Computed values

compound	symmetry	functional	remark	calculated E$_g$ of the non-polar reference phase [eV]
Ca4TbO(BO3)3	Cm	DFT-r2SCAN	4f levels left out	3.42